r²SCAN predicts that Dy2Mo2O7 (space group Fd-3m) has a formation energy of -2.92 eV atom⁻¹. r²SCAN gives orthorhombic Ir3La3Si2 (space group Pnma) a formation energy of -1.01 eV atom⁻¹. r²SCAN gives monoclinic Al9Fe3Na (space group C2/m) a formation energy of -0.15 eV atom⁻¹. SCAN gives cubic AlAsO4 (space group F-43m) a formation energy of -2.17 eV atom⁻¹. In the lab, AlAsO4 (P3121) shows a formation enthalpy of -2.4721 eV/atom (298.15 K). r²SCAN gives tetragonal FeNb2Pt9 (space group P4/mmm) a formation energy of -0.55 eV atom⁻¹. PET-OMAD-S (machine-learned potential) predicts that tetragonal AuLa3Zn2 (space group P4/mmm) (remark: doubtful: it relaxed to a cell whose proportions differ from the given one's by over 8%) has a formation energy of -0.53 eV atom⁻¹. HSE06 gives cubic Co7Mn (space group Im-3m) a formation energy of -0.26 eV atom⁻¹. PET-OMat-S+D3(BJ) (machine-learned potential) gives tetragonal ordered BaI1.5Br0.5 (space group P-4m2) a formation energy of -2.20 eV atom⁻¹. r2SCAN+rVV10 predicts that rhombohedral InS2Sb (space group R3m) has a formation energy of -0.35 eV atom⁻¹. r2SCAN+D3(BJ) predicts that BaSrCa2O8 (space group C2/m) has a formation energy of -2.11 eV atom⁻¹. r²SCAN predicts that orthorhombic Mo5Pt3 (space group Cmmm) has a formation energy of -0.20 eV atom⁻¹. vdW-DF-cx predicts that Mn5O12Si3 garnet has a formation energy of -2.09 eV atom⁻¹.